{"compound": "(NH4)2HPO3·H2O", "space_group": "P21/c", "method": "r²SCAN+rVV10", "energy above the hull (EAH) [meV atom⁻¹]": 16, "E_coh per atom [eV per atom]": 3.75, "ρ_calc [g/cm3]": 1.43}
{"compound": "InCrSn2Cl8", "space_group": "P-1", "method": "r²SCAN+U+rVV10", "energy above the hull (EAH) [meV atom⁻¹]": 49, "ρ_calc [g/cm3]": 3.62, "formation energy E_f calculated with spin–orbit coupling (SOC) [eV per atom]": -1.169}
{"compound": "rocksalt AgCl", "experimental value": "cohesive energy = 533.3 kJ/mol (enthalpy of atomisation at 298 K), density = 5.56 g/cm³ (cerargyrite, given as specific gravity)", "method": "DFT-r2SCAN", "energy above the hull (EAH) [meV atom⁻¹]": 0.0, "E_coh per atom [eV per atom]": 2.73, "ρ_calc [g/cm3]": 5.58}
{"compound": "α-CdCrO₄", "experimental value": "density = 4.5 g/cm³ (orthorhombic, 298 K)", "method": "DFT-r2SCAN", "energy above the hull (EAH) [meV atom⁻¹]": 0.0, "E_coh per atom [eV per atom]": 4.36, "ρ_calc [g/cm3]": 4.41}
{"compound": "AlSe", "space_group": "R3̄m", "method": "r²SCAN+rVV10", "energy above the hull (EAH) [meV atom⁻¹]": 17, "E_coh per atom [eV per atom]": 4.04, "ρ_calc [g/cm3]": 3.51}
{"compound": "SrZn₂N₂", "space_group": "P3̄m1", "method": "DFT-r2SCAN", "energy above the hull (EAH) [meV atom⁻¹]": 0.0, "E_coh per atom [eV per atom]": 3.29, "ρ_calc [g/cm3]": 6.10}
{"compound": "KBe₂B₂O₄(BO₃)", "space_group": "Pmn2₁", "method": "DFT-r2SCAN", "energy above the hull (EAH) [meV atom⁻¹]": 23, "E_coh per atom [eV per atom]": 6.30, "ρ_calc [g/cm3]": 2.30}
{"compound": "La₂CoPdO₆", "space_group": "P2₁/c", "method": "r²SCAN+U", "energy above the hull (EAH) [meV atom⁻¹]": 0.0, "ρ_calc [g/cm3]": 7.19}
{"compound": "Gd₄CrOS₆", "space_group": "Cc", "method": "DFT-r2SCAN", "energy above the hull (EAH) [meV atom⁻¹]": 37, "E_coh per atom [eV per atom]": 5.64, "ρ_calc [g/cm3]": 6.17}
{"compound": "C₈H₁₂O₃", "space_group": "P1̄", "method": "r²SCAN+rVV10", "energy above the hull (EAH) [meV atom⁻¹]": 207, "E_coh per atom [eV per atom]": 4.57, "ρ_calc [g/cm3]": 1.36}
{"compound": "CeZr₂GeO₈", "space_group": "I4̄2m", "method": "DFT-r2SCAN", "energy above the hull (EAH) [meV atom⁻¹]": 38, "E_coh per atom [eV per atom]": 6.72, "ρ_calc [g/cm3]": 6.15}
{"compound": "ZnInGaSe₃S", "space_group": "P1", "method": "r²SCAN+rVV10", "energy above the hull (EAH) [meV atom⁻¹]": 12, "E_coh per atom [eV per atom]": 3.42, "ρ_calc [g/cm3]": 4.99}
{"compound": "CsBiS₂", "space_group": "R3̄m", "method": "r²SCAN+rVV10", "energy above the hull (EAH) [meV atom⁻¹]": 0.0, "E_coh per atom [eV per atom]": 3.30, "ρ_calc [g/cm3]": 5.60, "formation energy E_f calculated with spin–orbit coupling (SOC) [eV per atom]": -0.847}
{"compound": "Tl₄PuCl₇", "space_group": "C2/m", "method": "r²SCAN+rVV10", "energy above the hull (EAH) [meV atom⁻¹]": 82, "E_coh per atom [eV per atom]": 3.45, "ρ_calc [g/cm3]": 5.95, "formation energy E_f calculated with spin–orbit coupling (SOC) [eV per atom]": -1.527}
{"compound": "CaTcCl6", "space_group": "C2/m", "method": "r²SCAN+rVV10", "energy above the hull (EAH) [meV atom⁻¹]": 53, "E_coh per atom [eV per atom]": 3.74, "ρ_calc [g/cm3]": 2.46}
{"compound": "MgNiNpO₆", "space_group": "C2/c", "method": "r²SCAN+U", "energy above the hull (EAH) [meV atom⁻¹]": 151, "ρ_calc [g/cm3]": 6.74}